{"compound": "Cu2HgGeSe3S", "space_group": "Cm", "system": "CB electrons", "method": "r2SCAN + spin-orbit coupling", "remark": "The undoped crystal's own electrons and holes change the coefficient by 10 μV/K or more up to 10¹⁸ per cm³ at 300 K, up to 10¹⁹ at 600 K and up to 10¹⁹ at 900 K, and the second set's often at heavier doping and lower temperature too. Those values hang on the gap, and on giving electrons and holes the same relaxation time. r2SCAN usually makes a gap too narrow. HSE06 gives these bands a gap of 0.58 eV", "S (900 K, doping 1e+18 cm⁻³) [μV/K]": -77, "S (900 K, doping 1e+19 cm⁻³) [μV/K]": -102, "S (900 K, doping 1e+20 cm⁻³) [μV/K]": -132}
{"compound": "Pd2Si", "space_group": "I4/mmm", "method": "DFT-r2SCAN", "elastic constant C11 [GPa]": 233, "elastic constant C12 [GPa]": 168, "elastic constant C13 [GPa]": 152, "elastic constant C33 [GPa]": 190, "elastic constant C44 [GPa]": 49.1, "elastic constant C66 [GPa]": 81.8}
{"compound": "wurtzite-stannite Cu2CdGeSe4", "system": "neutral missing selenium atom, Se-rich", "method": "r2SCAN+rVV10", "ΔE_f [eV]": 2.15}
{"compound": "Lu3Hf2TiC4", "space_group": "P-3m1", "method": "DFT-r2SCAN", "remark": "the magnetic order is undecided", "maximum local magnetic moment [Bohr magnetons]": 0.07, "net magnetization [T]": 0.02, "absolute value of the spin polarization at E_F [%]": 8}
{"compound": "Hg2SnGeAs2P2", "space_group": "P-4", "system": "superlattice with a 2 + 2 repeat", "method": "DFT-r2SCAN", "ΔE_f [eV per atom]": 0.00}
{"compound": "LuPdGa", "space_group": "Pnma", "method": "DFT-r2SCAN", "atomic volume [Å³/atom]": 18.6}
{"compound": "La3AsP2", "space_group": "I4/mmm", "method": "DFT-HSE06", "calculated energy gap [eV]": 0.00}
{"compound": "KBr(100)/Mg2Sn(110) junction", "method": "r2SCAN+rVV10", "work of separation W_sep [J/m^2]": 0.363, "minimum interfacial distance [Å]": 2.76, "interface dipole barrier [eV]": -2.13}
{"compound": "Ti2WPd", "space_group": "P4/mmm", "method": "DFT-PBEsol", "θ_D from elastic constants [K]": 346.9}
{"compound": "Cu2InGaO4", "space_group": "Pmma", "method": "r2SCAN+D3(BJ)-ATM", "CBM effective mass [m_e]": 0.48}
{"compound": "cubic Pb2ScTaO6", "space_group": "Fm-3m", "system": "electrons", "method": "r2SCAN + spin-orbit coupling", "S (300 K, doping 1e+18 cm⁻³) [μV/K]": -447, "S (300 K, doping 1e+19 cm⁻³) [μV/K]": -254, "S (300 K, doping 1e+20 cm⁻³) [μV/K]": -94, "S (300 K, doping 1e+21 cm⁻³) [μV/K]": -25}
{"compound": "löllingite-type RuAs2", "method": "DFT-r2SCAN", "ΔE_f [eV per atom]": -0.45}
{"compound": "Fe6Ge2B", "space_group": "P-62m", "method": "Meep, on r2SCAN", "polarization extinction ratio (PER) of the wire grid at 365 nm [dB]": 27.5, "WGP transmittance at 365 nm [%]": 66}
{"compound": "LiNiZnGa", "space_group": "F-43m", "method": "DFT-r2SCAN", "average atomic basin volume of lithium from Bader analysis [Å³]": 3.0, "average atomic basin volume of nickel from Bader analysis [Å³]": 15.0, "average atomic basin volume of zinc from Bader analysis [Å³]": 14.6, "average atomic basin volume of gallium from Bader analysis [Å³]": 16.6}
{"compound": "Y2FePt3Ge4", "space_group": "P-4m2", "method": "DFT-r2SCAN", "D(E_F) [per eV per atom]": 0.44}
{"compound": "Co6OF11", "space_group": "Cm", "method": "r2SCAN+U", "opposite-spin valence band edge below the VBM [eV]": 0.07, "opposite-spin CBM relative to the overall CBM [eV]": 2.08}
{"compound": "NiMnTi2O6", "space_group": "R3", "method": "r2SCAN+U", "energy above the convex hull [meV/atom]": 4, "ρ [g/cm3]": 4.83}
{"compound": "Ca2SnGeSe4", "space_group": "P2/m", "system": "-1.5% equibiaxial strain in (001)", "method": "DFT-PBEsol", "lowest optical-branch frequency at the BZ center (negative for an imaginary mode) [cm^-1]": 48.80}
{"compound": "Zr2Ti3Ru", "space_group": "R-3m", "method": "DFT-r2SCAN", "avg. Im ε_inter for λ from 800 to 2500 nm": 51}
{"compound": "Rb2LaBiSe4", "space_group": "P2/m", "system": "at 1 GPa", "method": "DFT-PBEsol", "hole effective mass (harmonic mean over directions) [m_e]": 0.588, "modulus of rigidity (Hill average) [GPa]": 20.59, "aggregate Young's modulus Y (VRH) [GPa]": 52.69, "ν_VRH": 0.279, "longitudinal sound velocity v_l (polycrystalline) [km/s]": 3.489}
{"compound": "Cr3Si-type Mo3Pt", "system": "palladium-on-platinum substitution, 1/8 substitution", "method": "DFT-PBEsol", "energy of substitution [eV]": 0.71}
{"compound": "La2CuZn3Ga4", "space_group": "P-4m2", "method": "DFT-r2SCAN", "La 5d contribution to N(E_F) in states per eV per La atom": 0.63, "La 4f contribution to N(E_F) in states per eV per La atom": 0.084, "Cu 3d contribution to N(E_F) in states per eV per Cu atom": 0.12, "Zn 3d contribution to N(E_F) in states per eV per Zn atom": 0.015, "Ga 4s contribution to N(E_F) in states per eV per Ga atom": 0.038, "Ga 4p contribution to N(E_F) in states per eV per Ga atom": 0.34}
{"compound": "P6322 Ni3N(11-21) on P-1 In4Sn3O12(001)", "method": "r2SCAN+rVV10", "minimum interfacial distance [Å]": 1.91, "interface dipole barrier [eV]": -0.0469}
{"compound": "Eu3Pt7B2", "space_group": "R-3m", "method": "DFT-r2SCAN", "L* value": 79, "colour parameter a*": 4, "C* value in CIELAB color space": 6}